Simulation summary

According to r2SCAN, Ti4Co7Ge (P-3m1, trigonal) has a conventional cell volume (12 atoms) of 152.2 Å³ and a volume per atom of 12.68 Å³. At the MACE-MPA-0 (machine-learned potential) level, TiMoN2 (P63/mmc, hexagonal) shows a volume of the conventional unit cell (Z = 2) of 78.97 Å³. According to PBEsol, copper dialuminide (P-3m1, trigonal) has a unit cell volume of 42.97 Å³, a number of atoms in the cell of 3 and a volume per atom of 14.32 Å³. According to r2SCAN, AgIn3P2Te2 (P-4m2) has a unit cell volume of 237.1 Å³ and a number of atoms in the cell of 8. At the PBE+D3(BJ) level, TaW3S8 (P-6m2, hexagonal) shows a unit cell volume (12 atoms) of 212.6 Å³ and a volume per atom of 17.72 Å³. According to PET-OMat-S (machine-learned potential), Sc4Rh4TeS3 (P-43m) has a volume of the unit cell (12 atoms) of 221.1 Å³. According to r2SCAN, Ta5VMo4 (P4/mmm, tetragonal) has a conventional cell volume of 165.9 Å³ and a number of atoms in the cell of 10. At the PET-MAD-S 1.6 (machine-learned potential) level, ordered SnHgSe0.5Te1.5 (R-3m, rhombohedral) shows a cell volume (hexagonal axes) of 698.5 Å³ and a number of atoms in the cell of 24.